LuRbSe₂ [No. 166]
functional: r2SCAN and r2SCAN+rVV10
highest polar LO phonon frequency: 204 1/cm

AgCu₃LuMg [No. 160]
functional: GGA-PBEsol
frequency of the lowest Γ-point optical mode (negative values denote imaginary frequencies): 84.37 1/cm

cubic Sc2O3 [Ia-3], Zr on Sc's site
functional: HSE06
remark: shallow levels aren't counted
most positive stable charge state: 1 e
lowest charge at which the defect is stable: -1 e

Pt₂Rh₃Co₃ [No. 25]
functional: r²SCAN
remark: doubtful: it includes the strain energy of another functional's geometry
formation enthalpy: -0.05 eV per atom

LaGaSn [P3m1]
functional: r²SCAN
remark: only rough, in a semimetal
second-largest principal plasma energy ħω_p as a fraction of the largest: 1

CuNbHf₂ [No. 123]
functional: r²SCAN
ρ × λ (worst axis): 12.0 ×10⁻¹⁶ Ω m²

Al₃Co₆Y₂B [No. 187], under uniaxial strain of -2% in the [0001] direction
functional: MACE-MPA-0 (machine-learned potential)
strain energy: 2.743 meV atom⁻¹
tension-positive uniaxial stress: -3.120 GPa

InSiS₃ [No. 12]
functional: rVV10
calculated band-gap energy: 0.89 eV